Simulation summary

Zr4Ti2C3Sb3 [C2/c] / r2SCAN / E_above_hull 68 meV per atom / cohesive energy (E_coh) 6.05 eV per atom / total density of states (TDOS) at EF 0.53 per eV per atom / bare Sommerfeld coefficient 15.0 mJ/(mol K²) / ρ_calc 7.01 g/cm^3 / ΔHf (incl. SOC) -0.836 eV per atom
Ce2PrNd3N6 (cerium praseodymium neodymium nitride) [C2/m] / r2SCAN / E_above_hull 1 meV per atom / total density of states (TDOS) at EF 0.43 per eV per atom / bare Sommerfeld coefficient 12.0 mJ/(mol K²) / ρ_calc 7.69 g/cm^3 / total magnetisation with the Pr and Nd 4f moments omitted 0.00 μB per formula unit
VAg2BaSeS3 [P1] / r2SCAN / E_above_hull 60 meV per atom / cohesive energy (E_coh) 4.02 eV per atom / total density of states (TDOS) at EF 0.10 per eV per atom / bare Sommerfeld coefficient 1.84 mJ/(mol K²) / ρ_calc 4.93 g/cm^3
Cs2As2H5 [Cc] / r2SCAN / E_above_hull 96 meV per atom / cohesive energy (E_coh) 2.28 eV per atom / total density of states (TDOS) at EF 0.00 per eV per atom / bare Sommerfeld coefficient 0.00 mJ/(mol K²) / ρ_calc 3.41 g/cm^3
WFe2Ir [P4/mmm] / r2SCAN / E_above_hull 144 meV per atom / cohesive energy (E_coh) 6.12 eV per atom / total density of states (TDOS) at EF 0.56 per eV per atom / bare Sommerfeld coefficient 5.28 mJ/(mol K²) / ρ_calc 15.39 g/cm^3 / ΔHf (incl. SOC) -0.019 eV per atom
intermetallic La2NiAu3 [Pmm2] / r2SCAN / E_above_hull 44 meV per atom / cohesive energy (E_coh) 4.52 eV per atom / total density of states (TDOS) at EF 0.72 per eV per atom / bare Sommerfeld coefficient 10.14 mJ/(mol K²) / ρ_calc 11 g/cm^3 / ΔHf (incl. SOC) -0.734 eV per atom
intermetallic LaNiCuGa5 [Imm2] / r2SCAN / E_above_hull 52 meV per atom / cohesive energy (E_coh) 3.80 eV per atom / total density of states (TDOS) at EF 0.38 per eV per atom / bare Sommerfeld coefficient 7.12 mJ/(mol K²) / ρ_calc 7.41 g/cm^3
Ru2Zn2Ge (ruthenium zinc germanide) [P4/mbm] / r2SCAN / E_above_hull 96 meV per atom / cohesive energy (E_coh) 3.99 eV per atom / total density of states (TDOS) at EF 0.54 per eV per atom / bare Sommerfeld coefficient 6.40 mJ/(mol K²) / ρ_calc 8.99 g/cm^3
La6P5S [C2/m] / r²SCAN+rVV10 / E_above_hull 0.0 meV per atom / cohesive energy (E_coh) 5.82 eV per atom / total density of states (TDOS) at EF 0.20 per eV per atom / bare Sommerfeld coefficient 5.6 mJ/(mol K²) / ρ_calc 5.18 g/cm^3
intermetallic Ca2Au5Zn4 [Immm] / r2SCAN / E_above_hull 98 meV per atom / cohesive energy (E_coh) 2.91 eV per atom / total density of states (TDOS) at EF 0.34 per eV per atom / bare Sommerfeld coefficient 8.8 mJ/(mol K²) / ρ_calc 10.04 g/cm^3 / ΔHf (incl. SOC) -0.456 eV per atom
intermetallic Nd3Ni6Ga2 [Im-3m] / r2SCAN / E_above_hull 15 meV per atom / total density of states (TDOS) at EF 0.73 per eV per atom / bare Sommerfeld coefficient 19.0 mJ/(mol K²) / ρ_calc 8.42 g/cm^3
SrPtBi3 [Pmn21] / r²SCAN+rVV10 / E_above_hull 97 meV per atom / cohesive energy (E_coh) 3.62 eV per atom / total density of states (TDOS) at EF 0.42 per eV per atom / bare Sommerfeld coefficient 4.95 mJ/(mol K²) / ρ_calc 10.14 g/cm^3 / ΔHf (incl. SOC) -0.434 eV per atom
Ti2Ni3Si4 (titanium nickel silicide) [Cmce] / r2SCAN / E_above_hull 0.0 meV per atom / cohesive energy (E_coh) 5.37 eV per atom / total density of states (TDOS) at EF 0.42 per eV per atom / bare Sommerfeld coefficient 8.82 mJ/(mol K²) / ρ_calc 5.71 g/cm^3
Zr5Si3 (zirconium silicide) [I4/mcm] / r2SCAN / E_above_hull 68 meV per atom / cohesive energy (E_coh) 6.13 eV per atom / total density of states (TDOS) at EF 0.49 per eV per atom / bare Sommerfeld coefficient 9.28 mJ/(mol K²) / ρ_calc 5.91 g/cm^3; vs observed: Zr5Si3 (P63/mcm): Sommerfeld coefficient = 23.36 mJ/(mol K²) (low-temperature specific heat), density = 6.04 g/cm³ (X-ray)
CaGe2As2 [P42mc] / r2SCAN / E_above_hull 105 meV per atom / cohesive energy (E_coh) 3.59 eV per atom / total density of states (TDOS) at EF 0.018 per eV per atom / bare Sommerfeld coefficient 0.20 mJ/(mol K²) / ρ_calc 4.62 g/cm^3
intermetallic SrRu2Al9 [P6/mmm] / r2SCAN / E_above_hull 50 meV per atom / cohesive energy (E_coh) 4.34 eV per atom / total density of states (TDOS) at EF 0.35 per eV per atom / bare Sommerfeld coefficient 10.0 mJ/(mol K²) / ρ_calc 3.90 g/cm^3